| Formula | Space group | Method | Result |
|---|---|---|---|
| Sr3PtN2S2 | Pm | r²SCAN | unit cell volume (72 atoms) 1742 Å³ |
| alpha-SnCN2H5I3 | Amm2 | LDA | unit cell volume (Z = 2) 467.1 Å³; volume per atom 19.46 Å³ |
| ottemannite tin sesquisulfide | - | PET-MAD (a learned potential that was trained on r²SCAN), at its own relaxed structure and not DFT's | unit cell volume (Z = 4) 493.0 Å³ |
| Rb2O4ICl | C2/m | r²SCAN | unit cell volume 674.2 Å³; number of formula units Z 4 |
| Al5N2PSbAs | Cm | HSE | unit cell volume (Z = 2) 330.7 Å³ |
| ScCu3Al2 | Cmmm | r²SCAN | unit cell volume (12 atoms) 176.8 Å³ |
| TlBaAl3O6 | P-43m | r²SCAN | unit cell volume (Z = 4) 873.0 Å³ |
| La2Ti2Si2O11 | P21/c | r²SCAN | unit cell volume 857.5 Å³; number of formula units Z 4 |
| InAlN2 | P3m1 | GGA-PBEsol | unit cell volume 51.61 Å³; number of formula units Z 1 |
| VNi6Bi | P4/mmm | SevenNet-0 (machine-learned potential) | unit cell volume (8 atoms) 99.72 Å³ |
| Zr | Fm-3m | GGA-PBE | unit cell volume (4 atoms) 92.84 Å³ |
| MgZnCd5O7 | Cm | r²SCAN+D4 | unit cell volume 412.0 Å³; number of formula units Z 2 |
| LiZrPdGa | F-43m | GGA-PBEsol | unit cell volume (Z = 4) 244.9 Å³; volume per atom 15.31 Å³ |
| Sr8Mn7VSe8O48 | P312 | r²SCAN+U | unit cell volume (Z = 1) 906.5 Å³ |
| Ni5(SeO3)4Br2 | P-1 | r²SCAN+U | unit cell volume 338.3 Å³; number of atoms in the cell 23; volume per atom 14.71 Å³ |
| Sc4C2SBr | R-3m | r²SCAN | unit cell volume (hexagonal axes, 24 atoms) 387.8 Å³ |
| Fe3P (triiron phosphide) | I-4 | PET-OMat-S (machine-learned potential) | unit cell volume 356.5 Å³; number of formula units Z 8 |
| MgZnO2 | R3m | LDA | unit cell volume (hexagonal axes) 139.6 Å³; number of formula units Z 3; volume per atom 11.63 Å³ |
| Sn2STe | Pmmn | PET-MAD-S 1.6 (machine-learned potential) | unit cell volume (8 atoms) 235.1 Å³; volume per atom 29.39 Å³ |
| TcO3 (technetium trioxide) | Pm-3m | r²SCAN | unit cell volume (Z = 1) 51.96 Å³; volume per atom 12.99 Å³ |
| CuFe | R-3m | GGA-PBEsol | unit cell volume (hexagonal axes, 6 atoms) 67.56 Å³ |
| ZnGeCS | P3m1 | PET-OMat-S (machine-learned potential) | unit cell volume 62.28 Å³; number of atoms in the cell 4 |
| In2BPSb2 | I-4m2 | GGA-PBEsol | unit cell volume (12 atoms) 305.7 Å³ |
| LiAg3Ta4O12 | R3c | r²SCAN | unit cell volume (hexagonal axes) 1434 Å³; number of formula units Z 6 |